Simulation summary

- TbCoSi in P4/nmm: r2SCAN meta-GGA Neel temperature without 4f moments 68 K, mean field temperature without 4f moments 97 K, magnon bandwidth 409 meV, fastest magnon speed 94 km/s, slowest magnon speed 64 km/s
- Ho₃Co₂Zn₄ in C2/m: r2SCAN meta-GGA Neel temperature without 4f moments 425 K, mean field temperature without 4f moments 523 K, Curie Weiss temperature without 4f moments -145 K, magnon bandwidth 386 meV, fastest magnon speed 120 km/s